Simulation summary

- orthorhombic TiRb₂Sb₂ (space group Ibam): r2SCAN+rVV10 shifted to the HSE06 gap calculated onset above band gap 0.02 eV, onset of direct absorption at 10 per μm 0.80 eV, direct absorption at 589 nm 9.8 per μm, efficiency of an ideal solar cell 0.5 μm thick by direct absorption 21.6 %
- KSi2P3 (space group C2/c): r2SCAN shifted to the HSE06 gap calculated onset above band gap 0.81 eV, onset of direct absorption at 10 per μm 2.89 eV, direct absorption at 589 nm 0.14 per μm, efficiency of an ideal solar cell 0.5 μm thick by direct absorption 10.3 %
- orthorhombic CuCaN (space group Cmcm): r2SCAN shifted to the HSE06 gap calculated onset above band gap 0.11 eV, onset of direct absorption at 10 per μm 1.50 eV, efficiency of an ideal solar cell 0.5 μm thick by direct absorption 29.4 %
- trigonal Np₂PbRb₃O₉ (space group P3̄m1): r2SCAN shifted to the HSE06 gap calculated onset above band gap 0.11 eV, onset of direct absorption at 10 per μm 2.12 eV, direct absorption at 589 nm 7.0 per μm, efficiency of an ideal solar cell 0.5 μm thick by direct absorption 14.2 %
- rhombohedral CoNiAc₂O₆ (space group R3̄): r2SCAN+U shifted to the HSE06 gap calculated onset above band gap 1.02 eV, onset of direct absorption at 10 per μm 1.78 eV, direct absorption at 589 nm 47 per μm, efficiency of an ideal solar cell 0.5 μm thick by direct absorption 8.4 %
- rhombohedral YLiSe₂ (space group R3̄m): r2SCAN shifted to the HSE06 gap calculated onset above band gap 1.26 eV, onset of direct absorption at 10 per μm 3.67 eV, direct absorption at 589 nm 0.00 per μm, efficiency of an ideal solar cell 0.5 μm thick by direct absorption 0.4 %
- RbCrP2Se4S3 (space group C2): r2SCAN+rVV10 shifted to the HSE06 gap calculated onset above band gap 0.05 eV, onset of direct absorption at 10 per μm 2.92 eV, direct absorption at 589 nm 0.00 per μm, efficiency of an ideal solar cell 0.5 μm thick by direct absorption 9.5 %
- monoclinic MnCa₂KCl₈ (space group P2/m): r2SCAN+U+rVV10 shifted to the HSE06 gap calculated onset above band gap 0.09 eV, onset of direct absorption at 10 per μm 3.04 eV, direct absorption at 589 nm 0.00 per μm, efficiency of an ideal solar cell 0.5 μm thick by direct absorption 16.7 %